Formula & Space group & Method & Result \\
\hline
Mg2SnGe2O8 & C2/m & SevenNet-0 (machine-learned potential) & conventional cell volume 294.5 Å³; number of atoms in the cell 26 \\
FeOCl & Pmmn & GGA-PBE & conventional cell volume 110.2 Å³; number of formula units Z 2; volume per atom 18.37 Å³ \\